1. Li2HfZn3 in P4/mmm, no. 123: LDA cell volume 83.28 Å³, number of atoms in the cell 6
2. ilmenite-type manganese metagermanate: r2SCAN+U+rVV10 volume of the unit cell (hexagonal axes, Z = 6) 311.7 Å³
3. W3B4 in Immm: HSE volume of the unit cell 133.9 Å³, number of formula units Z 2
4. LaNi4Zn2 in I4/mmm, no. 139: r²SCAN unit cell volume 198.0 Å³, number of atoms in the cell 14
5. Ag3InGa2Se6 in I-4, no. 82: PET-MAD-S 1.6 (machine-learned potential) cell volume V (48 atoms) 1243 Å³, volume per atom 25.89 Å³
6. Nd4OS4Cl2 in Cmc2_1, no. 36: r2SCAN+rVV10 unit cell volume (Z = 4) 999.2 Å³
7. A15 trimolybdenum silicide: MACE-MPA-0 (machine-learned potential) volume of the unit cell (8 atoms) 119.5 Å³
8. HfSn2S4Se2 in Cm, no. 8: PET-OMat-S+D3(BJ) (machine-learned potential) volume of the unit cell (18 atoms) 418.1 Å³, volume per atom 23.23 Å³
9. SnMgSe2 in P63mc: rVV10 unit cell volume 234.5 Å³, number of formula units Z 2
10. Sr2LaCl7 in P2_1/m, no. 11: r2SCAN+rVV10 cell volume (20 atoms) 629.4 Å³, volume per atom 31.47 Å³
11. ZrTiN2 in P-6m2, no. 187: PET-MAD-S 1.6 (machine-learned potential) cell volume V 43.15 Å³, number of formula units Z 1
12. HfWC2 in P-3m1, no. 164: r²SCAN unit-cell volume 47.39 Å³, number of formula units Z 1